| crystal | space group | system | functional | volume [Å³/atom] |
|---|---|---|---|---|
| In3GaAlN5 | R3m | +3% biaxial strain in the (10-10) plane | B3LYP | 15 |
| CaInF3 | R3m | - | DFT (r2SCAN) | 18 |